DFT-PBEsol run on SrAu₃ [R3̄m] finished: lowest optical phonon at the zone centre (negative if imaginary) = 37.57 cm⁻¹, resistivity from phonons at 300 K (in the basal plane) = 19.82 μΩ cm, resistivity from phonons at 300 K (along c) = 103.4 μΩ cm, electron-phonon coupling constant λ = 0.726, electrons' mean free path at 300 K = 6.239 nm
DFT-r2SCAN run on Na₅VO₅ [Pbcm], (111)-oriented surface, outermost layer half a plane of Na₄O₂, subsurface 2 Na finished: outer atoms move out from slab middle (O) = -0.10 Å, outer atoms move out from slab middle (Na) = -0.09 Å
r2SCAN+rVV10 run on film of hexagonal BeO (101̄0) on cubic MgO (100) finished: work of separation = 0.757 J/m², shortest distance across = 1.69 Å, interface dipole = 0.999 eV
DFT-r2SCAN run on CsMgH₃ [Pmmn] finished: electron mass (along a) = 0.38 m_e, electron mass (along b) = 0.70 m_e, electron mass (along c) = 0.73 m_e
r2SCAN+rVV10 run on Li₂CaB₄C₄ [P2/c] finished: energy of formation = -0.41 eV/atom
DFT-r2SCAN run on B2 NdTl finished: colour CIELAB (L*) = 83, colour CIELAB (a*) = -1, colour CIELAB (b*) = 2, colour CIELAB (C*) = 2
r2SCAN+rVV10 with HSE06 band edges run on Fm-3m MgO(100) on P-4m2 InGaP2(100) [zincblende (110)] finished: valence offset (film less substrate) = -1.96 eV, conduction offset (film less substrate) = 2.96 eV
HSE06 + SOC run on Ga2Se5 [I4/m], holes finished: highest power factor over relaxation time (300 K) = 41 ×10¹⁰ W/(m K² s), highest power factor over relaxation time (600 K) = 71 ×10¹⁰ W/(m K² s), highest power factor over relaxation time (900 K) = 84 ×10¹⁰ W/(m K² s)
rev-vdW-DF2 run on Y₄InSnC₂ [P6̄m2], In-site Pb, substituted fraction x = 1/4 (remark: doubtful: it includes the strain energy of another functional's geometry) finished: substitution energy = -0.53 eV
r2SCAN+rVV10 run on SrPuBr₆ [R3̄] finished: sizes of spin moments (with spin-orbit coupling, Pu) = 3.82 μB, net spin moment (with spin-orbit coupling) = 3.86 μB per formula unit
DFT-r2SCAN run on Pd₂Au₅In [Pbam] finished: mean interband ε2 from 800 to 2500 nm = 55
DFT-r2SCAN run on Sr₂AlSi₃ [Imm2] finished: electrons per atom (filled shells, Al 3p) = 2.5, band centre from the Fermi level (filled shells, Al 3p) = -2.81 eV, electrons per atom (filled shells, Si 3p) = 3.3, band centre from the Fermi level (filled shells, Si 3p) = -2.92 eV
HSE06, as a correction to r2SCAN+rVV10 run on ZnBeTe₂ [I4̄2d], (110)-oriented surface finished: surface ionisation energy by HSE06 = 5.62 eV, surface electron affinity by HSE06 at the most stable face = 2.94 eV
r2SCAN with HSE06 band edges run on ordered Sr₀.₂Ca₀.₈O [C2/m], vacancy on the O sublattice, multiplicity 2, Wyckoff letter c, fractional position 0, 0, 0.5 (remark: further charges may be stable) finished: zero phonon line (electron capture at charge +2) = 2.87 eV, relaxation energy (electron capture at charge +2) = 0.83 eV, mean phonon energy (electron capture at charge +2) = 52 meV, lower bound on the Huang Rhys factor (electron capture at charge +2) = 15.8, classical barrier to nonradiative capture (electron capture at charge +2) = 1.26 eV, emission peak if radiative (electron capture at charge +2) = 2.04 eV
r2SCAN+rVV10 run on Cs₄Cd₂GeSiTe₈ [P4̄2m] finished: bulk modulus = 20 GPa
DFT-r2SCAN run on Pd(SeO₃)₂ [P2₁/c], at 600 kelvin finished: cubic forces at classical thermal displacements percent of harmonic = 20, four phonon percent of heat carrying phonons scattering = 14, tunnelling percent of conductivity = 7
DFT-r2SCAN run on Mg₆Zn₇ [R3̄m] (remark: metallic, and in good metals electrons carry most of the heat) finished: bulk over shear modulus = 1.96, longitudinal sound speed = 4.87 km/s, transverse sound speed = 2.68 km/s, mean sound speed = 2.99 km/s, Debye temperature = 345 K, minimum lattice thermal conductivity = 0.86 W/(m K)
r2SCAN + SOC run on Au₇P₁₀I [P3̄1m] (remark: The undoped crystal's own electrons and holes change the coefficient by 10 μV/K or more up to 10¹⁸ per cm³ at 600 K and up to 10¹⁹ at 900 K, and the second set's often at heavier doping and lower temperature too. Those values, of which some even have their sign reversed, hang on the gap, and on giving electrons and holes the same relaxation time. r2SCAN usually makes a gap too narrow. HSE06 gives these bands a gap of 0.83 eV) finished: undoped Seebeck coefficient (300 K) = -194 μV/K, undoped Seebeck coefficient (600 K) = -159 μV/K, undoped Seebeck coefficient (900 K) = -164 μV/K
DFT-PBEsol run on Lu₂B [R3̄m], at the lattice parameters of Gd₂B finished: lowest optical phonon at the zone centre (negative if imaginary) = 89.41 cm⁻¹
DFT-PBEsol run on CaB2O4 [Cccm] finished: lowest optical phonon at the zone centre (negative if imaginary) = 113.9 cm⁻¹, mean electronic relative permittivity = 3.009, long-wavelength refractive index (mean over directions) = 1.734
DFT-r2SCAN run on Cd₂In₃Sn₃O₁₂ [I2₁2₁2₁] finished: shear modulus = 59 GPa, Young's modulus = 158 GPa
r2SCAN+rVV10 run on film of tetragonal BaTiO₃ (110) on cubic GaAs (110) finished: work of separation = 1.16 J/m², shortest distance across = 1.95 Å, interface dipole = -1.54 eV
DFT-r2SCAN run on Sc2Zr4Ti [R3m] finished: nearest neighbours (Zr–Ti) = 2.99 Å, nearest neighbours (Sc–Zr) = 3.19 Å, nearest neighbours (Zr–Zr) = 3.19 Å, nearest neighbours (Sc–Sc) = 3.22 Å
DFT-r2SCAN run on Rb₂IClF₆ [P1] finished: hole mass (along [11−1]) = 4.7 m_e
r2SCAN+rVV10 run on C₃₄H₂₈O₁₆ [P1̄] finished: electron mass (along a) = 0.88 m_e
r2SCAN+rVV10 run on Tl₂SbSe₃ [C2/m] finished: nearest neighbours (Sb–Se) = 2.89 Å, nearest neighbours (Tl–Se) = 2.89 Å
DFT-r2SCAN run on Ca2WN3 [P-1] finished: mean longitudinal polar phonon = 45 meV
DFT-PBEsol run on LaNiSn₂ [Cmcm] finished: energy of formation = -0.71 eV/atom
DFT-PBEsol run on LiYRhSb [F4̄3m] (remark: doubtful) finished: static permittivity = 28.6
DFT-r2SCAN run on SrCr₂P₂ [I4/mmm] finished: percent change of axes for 1 percent of volume (a) = 0.29, percent change of axes for 1 percent of volume (c) = 0.41
r2SCAN with HSE06 band edges run on ordered Ga₁.₅Al₀.₅O₃ [R3̄], vacancy on the Al sublattice finished: emission width at 300 K (electron capture at charge -2) = 0.72 eV
DFT-r2SCAN run on Ba₂Pd₈P [Amm2] finished: mean Bader charge (Ba) = 1.29 e, mean Bader charge (Pd) = -0.31 e, mean Bader charge (P) = -0.14 e